First-principles data

Within r²SCAN with the gap of HSE06, with independent particles, 1T-TiS2 [P-3m1] (gap: HSE06, wavelength: 248, period: 100, width: 30, height: 150) is found to have a film n at 248 nm of 2.68 and an extinction coefficient k of the film at 248 nm of 2.12.
Within r²SCAN with the gap of G₀W₀@r²SCAN, with independent particles, monoclinic LiZnTiVN$_4$ [#7] (gap: G0W0, wavelength: 248, period: 100, width: 30, height: 150) is found to have a film n at 248 nm of 2.75 and an extinction coefficient k of the film at 248 nm of 1.49.